Simulation summary

[r2SCAN meta-GGA] CuFeCrS4 [P4122]: number of electrons in occupied 3d states per Cu atom = 9.6, mean energy of the filled copper 3d states measured from the Fermi level = -2.58 eV, number of electrons in occupied 3d states per Fe atom = 6.4, mean energy of the filled iron 3d states measured from the Fermi level = -3.24 eV, number of electrons in occupied 3d states per Cr atom = 4.7, mean energy of the filled chromium 3d states measured from the Fermi level = -2.62 eV
[r2SCAN meta-GGA] BiInSe2 [R3m]: Fröhlich-model mass m* of valence-band holes = 0.29 m0, electron Fröhlich mass = 0.28 m0
[r2SCAN shifted to the HSE06 gap] IrS2Br [R-3m]: no(589 nm) = 3.34, refractive index at 589 nm for light polarized along c = 6.64
[r2SCAN shifted to the HSE06 gap] MnC4N6 [P42/mnm]: no(589 nm) = 1.49, refractive index at 589 nm for light polarized along c = 1.98
[r2SCAN+U] Rb2CoO3 [Cmce]: net spin moment = 0.00 μ_B/atom
[HSE06 hybrid DFT] NiCu3Ag2 [P-3m1], uniaxial [0001] strain of +2%, laterally clamped: calculated energy gap = 0.00 eV
[r2SCAN meta-GGA] TiNiP [P-62m]: optical reflectivity R at 450 nm = 51 %, optical reflectivity R at 550 nm = 46 %, optical reflectivity R at 633 nm = 46 %, optical reflectivity R at 650 nm = 45 %
[optB88-vdW] Hf2ZrSeTe5 [P3m1], at 4 GPa: density of states within about 0.2 eV of the Fermi energy = 0.249 states/eV per atom